Calculated properties

LaPd (space group Cmcm)
functional: DFT (r2SCAN)
unit cell volume: 204.9 Å³
number of formula units Z: 4
volume per atom: 25.61 Å³

InIrO4 (space group P21/c)
functional: DFT (r2SCAN)
unit cell volume (Z = 2): 141.0 Å³
volume per atom: 11.75 Å³

NaCl-type CdTe
functional: DFT-PBEsol
unit cell volume (8 atoms): 214.2 Å³
volume per atom: 26.78 Å³

CoCuBe₆ intermetallic (space group Fm3̄m)
functional: DFT (r2SCAN)
unit cell volume (32 atoms): 274.9 Å³

Ir₃CoAl₆ intermetallic (space group P3m1)
functional: PET-OMat-S (machine-learned potential)
unit cell volume: 153.5 Å³
number of atoms in the cell: 10

Mg₂Cd₂S₃Se (space group R3m)
functional: DFT (r2SCAN)
unit cell volume (hexagonal axes): 596.8 Å³
number of formula units Z: 3
volume per atom: 24.87 Å³

Sc₂Ga₅Sn intermetallic (space group P4/mmm)
functional: DFT (r2SCAN)
unit cell volume: 145.9 Å³
number of atoms in the cell: 8

NiAu₃In₂ intermetallic (space group P3̄m1)
functional: DFT (r2SCAN)
unit cell volume (6 atoms): 105.9 Å³

cesium mercury fluoride Cs₂HgF₅ (space group P4/mmm)
functional: vdW-DF3-opt2
unit cell volume (Z = 1): 183.1 Å³

cesium beryllium vanadium sulfide CsBeVS₃ (space group Pnma)
functional: DFT (r2SCAN)
unit cell volume (Z = 4): 540.0 Å³

SrLaBiZrO6 (space group R3)
functional: SevenNet-0 (machine-learned potential)
unit cell volume (hexagonal axes, 30 atoms): 494.1 Å³
volume per atom: 16.47 Å³

Ni₅FeCo₄ intermetallic (space group P4/mmm)
functional: SOGGA
unit cell volume (10 atoms): 105.6 Å³

Ra₂PbTeO₆ (space group Fm3̄m)
functional: PET-MAD-S 1.6 (machine-learned potential)
unit cell volume (Z = 4): 681.4 Å³

Li₂HgCdO₂BrCl (space group Pmma)
functional: DFT-PBE
unit cell volume: 306.4 Å³
number of formula units Z: 2

barium chromium tin sulfide BaCr₂SnS₅ (space group P1̄)
functional: DFT (r2SCAN)
unit cell volume (Z = 4): 887.4 Å³

CuZnGaSe3 (space group Cm)
functional: DFT (r2SCAN)
unit cell volume: 265.8 Å³
number of formula units Z: 2
volume per atom: 22.15 Å³